DFT (r2SCAN) gives CaCd2P2 [P-3m1, #164] a Cv (T = 50 K) of 40.5 J/(mol K), a Cv (T = 100 K) of 79.0 J/(mol K), a Cv (T = 200 K) of 108.5 J/(mol K), a Cv (T = 298 K) of 117.0 J/(mol K), a Cv (T = 600 K) of 122.5 J/(mol K) and a Cv (T = 1000 K) of 124.0 J/(mol K).

r2SCAN+rVV10 gives hexagonal GeSb4Te7 [P-3m1] a Cv (T = 50 K) of 178 J/(mol K), a Cv (T = 100 K) of 258 J/(mol K), a Cv (T = 200 K) of 288 J/(mol K), a Cv (T = 298 K) of 294 J/(mol K), a Cv (T = 600 K) of 298 J/(mol K) and a Cv (T = 1000 K) of 299 J/(mol K).

r2SCAN+rVV10 gives Cd3Te2Se [Cc, #9] a Cv (T = 50 K) of 75.0 J/(mol K), a Cv (T = 100 K) of 118.8 J/(mol K), a Cv (T = 200 K) of 140.4 J/(mol K), a Cv (T = 298 K) of 145.2 J/(mol K), a Cv (T = 600 K) of 148.8 J/(mol K) and a Cv (T = 1000 K) of 149.4 J/(mol K).

In the lab, V2O4 (alpha, P21/c) shows a heat capacity of 116.98 J/(mol K) (298 K). r2SCAN+U gives VO2 [Pnma] a Cv (T = 50 K) of 6.6 J/(mol K), a Cv (T = 100 K) of 19.8 J/(mol K), a Cv (T = 200 K) of 41.1 J/(mol K), a Cv (T = 298 K) of 53.4 J/(mol K), a Cv (T = 600 K) of 67.8 J/(mol K) and a Cv (T = 1000 K) of 72.0 J/(mol K).

r2SCAN+rVV10 predicts that BaS2 [C2/c, #15] has a Cv (T = 50 K) of 26.7 J/(mol K), a Cv (T = 100 K) of 49.8 J/(mol K), a Cv (T = 200 K) of 64.8 J/(mol K), a Cv (T = 298 K) of 69.6 J/(mol K), a Cv (T = 600 K) of 73.5 J/(mol K) and a Cv (T = 1000 K) of 74.4 J/(mol K).

DFT (r2SCAN) predicts that Ba2Y2O5 [C2/m, #12] has a Cv (T = 50 K) of 41.4 J/(mol K), a Cv (T = 100 K) of 100.8 J/(mol K), a Cv (T = 200 K) of 167.4 J/(mol K), a Cv (T = 298 K) of 194.4 J/(mol K), a Cv (T = 600 K) of 216.0 J/(mol K) and a Cv (T = 1000 K) of 221.4 J/(mol K).

DFT (r2SCAN) predicts that LiLaTiO4 [P4/nmm, #129] has a Cv (T = 50 K) of 17.5 J/(mol K), a Cv (T = 100 K) of 52.5 J/(mol K), a Cv (T = 200 K) of 107.8 J/(mol K), a Cv (T = 298 K) of 135.1 J/(mol K), a Cv (T = 600 K) of 162.4 J/(mol K) and a Cv (T = 1000 K) of 170.1 J/(mol K).

DFT (r2SCAN) gives AgAlSe2 [P3m1, #156] a Cv (T = 50 K) of 38.4 J/(mol K), a Cv (T = 100 K) of 66.8 J/(mol K), a Cv (T = 200 K) of 88.0 J/(mol K), a Cv (T = 298 K) of 94.0 J/(mol K), a Cv (T = 600 K) of 98.4 J/(mol K) and a Cv (T = 1000 K) of 99.2 J/(mol K).